DFT results

We ran SCAN on beta-GeS$_{2}$ [P2$_{1}$/c, #14] and found that its unit cell volume (48 atoms) is 1313 Å³. We ran PBEsol on B2 AgCd and found that its unit cell volume (Z = 1) is 36.36 Å³.